Calculated properties

Within r²SCAN, CsKPtP2 (Cmcm) is found to have a total magnetic moment of 0.00 μB/formula unit.
spinel CuV2S4 was studied in HSE03, where its total magnetic moment equals 3.00 μB/formula unit.
Within GGA-PBE, barium monoferrite (BaFe2O4) (I422) is found to have a total magnetic moment of 0.00 μB/formula unit.
Within GGA-PBEsol, Sc2BiFeO6 (R3) (remark: other calculations of this phase find no net moment) is found to have a total magnetic moment of 5.0 μB/formula unit.